{"formula": "PtMnO4", "sg": "I41md", "xc": "r2SCAN+U", "remark": "has imaginary modes; may be too low, without LO-TO splitting", "highest phonon frequency [cm-1]": 812}
{"formula": "Ti6HfAl", "sg": "P-6m2", "xc": "DFT-r2SCAN", "lowest optical phonon at the zone centre (negative if imaginary) [cm⁻¹]": 82.33}
{"formula": "AuAl5S8", "sg": "F-43m", "xc": "DFT-r2SCAN", "largest shear thickness coupling k2 [%]": 0.3, "largest clamped film e31f [C/m²]": 0.13, "largest harvesting figure [GPa]": 0.17}
{"formula": "AlGaZnHf", "sg": "Pmmm", "xc": "DFT-r2SCAN", "plasma energy [eV]": 6.0, "root mean square Fermi speed [×10⁶ m/s]": 1.01, "states of both spins at Fermi level [per eV per atom]": 0.22, "electron phonon coupling lambda": 0.21, "transport electron phonon coupling": 0.23, "phonon energy below which half of the transport coupling lies [meV]": 17}
{"formula": "hafnon (HfSiO4)", "case": "V_Si (q = 0), Si-rich", "xc": "DFT-r2SCAN", "change of net moment [μB]": 0.0}
{"formula": "(100) Pt8Fe2Mn surface", "sg": "C2/m", "case": "13.3 Å film", "xc": "DFT (LDA)", "calculated band gap [eV]": 0.0}
{"formula": "ZnGeF4", "sg": "C2/c", "xc": "r2SCAN+rVV10", "electrons per atom (filled shells, F 2p)": 5.7, "band centre from the valence band top (filled shells, F 2p) [eV]": -4.79}
{"formula": "InSeO4H", "sg": "P-1", "xc": "DFT-r2SCAN", "rms displacement at 298 K (Se, a) [Å]": 0.086, "rms displacement at 298 K (Se, b) [Å]": 0.097, "rms displacement at 298 K (Se, c) [Å]": 0.098, "rms displacement at 298 K (O, a) [Å]": 0.100, "rms displacement at 298 K (O, b) [Å]": 0.126, "rms displacement at 298 K (O, c) [Å]": 0.127}
{"formula": "L21 AlCo2Ti", "case": "Pt_Ti, 1 in 8", "xc": "PET-OMat-S (machine-learned potential)", "substitution energy [eV]": 1.4}
{"formula": "CrMo5Nb6", "sg": "Immm", "xc": "DFT-r2SCAN", "nearest neighbours (Nb–Mo) [Å]": 2.76, "nearest neighbours (Nb–Cr) [Å]": 2.79}
{"formula": "IrCo19Y4", "sg": "Immm", "xc": "DFT-r2SCAN", "largest atomic moment [μB]": 1.89, "magnetisation [T]": 1.09, "size of the spin polarisation at Fermi level [%]": 66, "lead of parallel spins over the best other order [meV per magnetic atom]": 51}
{"formula": "Mg2CaN2", "sg": "P-3m1", "case": "gap: G0W0", "xc": "the Bethe-Salpeter equation (on r2SCAN's bands)", "binding energy of the lowest singlet exciton by the Bethe-Salpeter equation [eV]": 0.124, "height of the first bright exciton above the lowest singlet [meV]": 0.000, "separation of the lowest singlet from the first that isn't dark [meV]": 0.000}
{"formula": "AlHg2CuTe4", "sg": "Pmn21", "case": "negative charge carriers (e⁻)", "xc": "r2SCAN + SOC", "remark": "The undoped crystal's own electrons and holes change the coefficient by 10 μV/K or more up to 10¹⁸ per cm³ at 900 K, and the second set's often at heavier doping and lower temperature too. Those values hang on the gap, and on giving electrons and holes the same relaxation time. r2SCAN usually makes a gap too narrow. HSE06 gives these bands a gap of 0.80 eV", "highest power factor over relaxation time (600 K) [×10¹⁰ W/(m K² s)]": 17, "highest power factor over relaxation time (900 K) [×10¹⁰ W/(m K² s)]": 29}
{"formula": "Pd3P2S8", "sg": "P-3m1", "case": "S vacancy, site 2d at 1/3 2/3 0.6, in the growth that favours it most", "xc": "r2SCAN+rVV10 with HSE06 band edges", "formation energy with Fermi level in mid gap [eV]": 0.87}
{"formula": "tetragonal CdZnTe2(100) [zincblende (110)]/chalcopyrite AgInTe2(110) interface", "xc": "r2SCAN+rVV10", "work of separation [J/m²]": 0.78, "shortest distance across [Å]": 2.62, "interface dipole [eV]": 0.02}
{"formula": "InFe5", "sg": "Cmmm", "xc": "DFT-r2SCAN", "volume [Å³ per atom]": 13}
{"formula": "Sn3GaRh4La2", "sg": "P-4m2", "case": "V_Sn (q = 0) (5-fold site), 30-atom cell, from the pure elements", "xc": "DFT-HSE06", "remark": "doubtful: it includes the strain energy of another functional's geometry", "formation energy [eV]": 3.1}
{"formula": "Na3Rb3As2", "sg": "R-3m", "xc": "DFT-r2SCAN", "mean electron effective mass [electron masses]": 0.13}
{"formula": "AgYOSe", "sg": "P4/nmm", "xc": "MACE-MPA-0 (machine-learned potential)", "shear modulus (Hill average) [GPa]": 23.69, "Young's modulus (Hill average) [GPa]": 63.11, "elastic constant C11 [GPa]": 123.7, "elastic constant C12 [GPa]": 48.65, "elastic constant C13 [GPa]": 38.78, "elastic constant C33 [GPa]": 80.30}
{"formula": "MnUF6·3H2O", "sg": "C2/c", "xc": "r2SCAN+U", "nearest neighbours (O–H) [Å]": 0.97, "nearest neighbours (H–F) [Å]": 1.70, "nearest neighbours (Mn–F) [Å]": 2.08, "nearest neighbours (U–F) [Å]": 2.24}
{"formula": "AlSiP", "sg": "P3m1", "xc": "DFT-HSE06", "net magnetic moment [μB per atom]": 0.0}
{"formula": "MnLi2PoO6", "sg": "Pnn2", "xc": "DFT-r2SCAN", "energy above hull [meV/atom]": 97, "cohesive energy [eV/atom]": 4.15, "density [g/cm³]": 5.88, "formation energy with spin-orbit coupling [eV/atom]": -1.514}
{"formula": "CrAlCuO4", "sg": "C2/c", "xc": "r2SCAN+U", "largest atomic moment [μB]": 2.39, "magnetisation [T]": 0.34, "lead of parallel spins over the best other order [meV per magnetic atom]": -73.9}
{"formula": "SnPd2Ca", "sg": "R-3m", "xc": "DFT-r2SCAN", "mean Bader charge (Ca) [e]": 1.42, "mean Bader charge (Pd) [e]": -0.80, "mean Bader charge (Sn) [e]": 0.18}